Computed values

Crystal; Symmetry; System; Theory; net magnetic moment of the vacancy supercell relative to the pristine supercell [μB]
HgCd2Te2Se; I-4m2; neutral Cd vacancy; r2SCAN+rVV10; 0.00
Mn3Fe3Ga2; Pmmm; neutral Fe vacancy; r²SCAN; 2.7
O3-LiCrO2; -; neutral O vacancy; r²SCAN; 0.00
Ti6RhGa; P-6m2; neutral Ga vacancy; r²SCAN; -5.69
Cs2MnF4; I4/mmm; neutral Mn vacancy; r2SCAN+U; 3
CoPt8; I4/mmm; neutral Co vacancy; r²SCAN; -4.39